First-principles data

r2SCAN+U+rVV10 gives V3OF11 (P1) an energy above the convex hull of 35 meV/atom and a theoretical density of 3.50 g/cm³. r2SCAN+U gives CeCrF5 (C2/c) an energy above the convex hull of 90 meV/atom and a theoretical density of 4.04 g/cm³. r2SCAN+U predicts that Ag2MgMn2O6 (R-3) has an energy above the convex hull of 42 meV/atom and a theoretical density of 5.85 g/cm³. DFT-r2SCAN gives NaGaO2 (Pna21) an energy above the convex hull of 0.0 meV/atom, an E_coh of 4.46 eV/atom and a theoretical density of 3.95 g/cm³. Experimentally, it has a density of 3.91 g/cm³ (β-NaFeO2 type).